Simulation summary

Compound & Symmetry & Case & Method & Remark & Result \\
\hline
β-V2O5 & - & Fe on the vanadium site, 2e Wyckoff site, (x, y, z) = (0.2, 0.25, 0.4) & r2SCAN+rVV10 with HSE06 band edges & further charges may be stable & unpaired electrons (charge +1) 4; unpaired electrons (charge 0) 3; unpaired electrons (charge -1) 4; unpaired electrons (charge -2) 1 \\
SrNi2 intermetallic & C2/m & - & r2SCAN & - & colour CIELAB (L*) 77; colour CIELAB (a*) 2; colour CIELAB (b*) 0.00; colour CIELAB (C*) 2 \\
HfCu intermetallic & Cmme & - & LDA & - & density of states within about 0.4 eV of the Fermi level 0.528 states/eV per atom \\
barium titanium tin oxide (Ba2TiSnO6) & P4/mmm & - & GW (G0W0@PBE) & - & computed smallest direct gap 3.542 eV \\